Simulation summary

[r2SCAN] amorphous Zr₇₃Si₂₇ (at.%) (remark: a learned potential made the glass; not converged): Seebeck coefficient at 300 K = 1.9 μV K⁻¹
[r2SCAN] amorphous W62Si38 (remark: a learned potential made the glass; not converged): Seebeck coefficient at 300 K = 2.7 μV K⁻¹